First-principles data

According to r2SCAN+rVV10, R3m Sb2TeSe2(0001) on I-42m Zr3GeO8(001) has a work of separation (WoS) of 0.33 J m-2 and a minimum atom–atom distance between film and substrate of 3.27 angstrom.
According to r2SCAN, monoclinic ScCo2Si3 (C2/m, No. 12) has a color coordinate L* of 74, an a* value of -1, a colour coordinate b* of 0.00 and a metric chroma C*ab of 1.
At the r2SCAN level, hexagonal PdAg6Au (P-6m2, No. 187) shows a plasma energy of 6.75 eV, an rms Fermi velocity ⟨v_F²⟩^(1/2) of 11.2 ×10⁵ m/s, a ρ0λ product of 12.6 ×10⁻¹⁶ Ω m², a smallest intraband plasma frequency of 6.47 eV, a largest intraband plasma frequency of 7.28 eV and a ρ0λ along the best axis of 11.1 ×10⁻¹⁶ Ω m².
According to r2SCAN, cubic TiCoPdSn (F-43m, No. 216) has a net spin moment of 0.00 μB per atom.
According to r2SCAN with HSE06 band edges, Mn at the Sc position in cubic YSc3O6 (Ia-3, No. 206) (remark: further charges may be stable) has an emission FWHM at 300 K for hole capture in charge state -1 of 0.70 eV.
At the r2SCAN level, Pd5Sb2Te2 (C2/m) shows a density of states at the Fermi energy of 0.41 per eV per atom.
According to r2SCAN, orthorhombic YAg5Zn2 (Immm, No. 71) has a plasma energy of 5.43 eV, an rms Fermi velocity ⟨v_F²⟩^(1/2) of 7.51 ×10⁵ m/s, a ρ0λ product of 13.5 ×10⁻¹⁶ Ω m², a smallest intraband plasma frequency of 5.07 eV, a largest intraband plasma frequency of 5.83 eV and a ρ0λ along the best axis of 12.5 ×10⁻¹⁶ Ω m².
According to HSE06 + SOC, free holes in monoclinic ZrTiO4 (zirconium titanate) (P2/c, No. 13) has a S at carrier concentration 1e+18 cm⁻³ and T = 900 K of 866 μV K⁻¹, a S at carrier concentration 1e+19 cm⁻³ and T = 900 K of 668 μV K⁻¹, a S at carrier concentration 1e+20 cm⁻³ and T = 900 K of 470 μV K⁻¹ and a S at carrier concentration 1e+21 cm⁻³ and T = 900 K of 279 μV K⁻¹.
At the vdW-DF3-opt1 level, trigonal Pb3Sn3S2Se4(10-10) (P-3m1, No. 164) (thickness t = 3.6 Å) shows a surface electron affinity (EA) of 4.06 eV.
According to r2SCAN+U, monoclinic Sr2YMoO6 (C2/m, No. 12) has an electric field gradient Vzz at Mo of 7.16 ×10²¹ V/m², an asymmetry parameter η of the Mo EFG tensor of 0.17, a Mo NQCC (absolute value) of 3.81 MHz and a max. NQR freq. (Mo) of 1.14 MHz.
According to HSE06, orthorhombic BaSr3SbBr5 (Imm2, No. 44) (under biaxial strain of -0.8% in the (010) plane) has a computed band gap Eg of 2.06 eV.
According to HSEsol, Cd2SSe (R3m) (+1.5% biaxial strain in the (0001) plane) has a computed band gap Eg of 1.49 eV.
At the r2SCAN+U level, the oxygen 1s core state in tetragonal NiSb2O6 (nickel antimonate) (P4_2/mnm, No. 136) shows an EB measured from E_VBM of 528.69 eV.
At the r2SCAN level, SrCaBiF2 (I4mm) shows a bulk elastic modulus of 51 GPa.
According to r2SCAN+rVV10, orthorhombic NpBr3Cl (Pmma, No. 51) has a net spin moment of 0.00 μB per atom.
At the r2SCAN level, orthorhombic La2PtCu (Amm2, No. 38) shows a n(Cu 3d) per atom summed over filled states of 9.7 and an EF-referenced center of mass of the occupied Cu 3d partial DOS of -3.19 eV.